Na$_3$TaSeS$_3$ in Cm
functional: HSE06 hybrid DFT
mean electron effective mass: 1.01 m_e

MgNb2S4 in Pnnm
functional: GGA-PBEsol
remark: doubtful
mean electron effective mass: 0.54 m_e

La4SnPbO10 in P2/m
functional: HSE06 hybrid DFT
mean electron effective mass: 0.46 m_e

OsO$_4$ in I$\bar{4}$2m
functional: r²SCAN+rVV10
mean electron effective mass: 2.10 m_e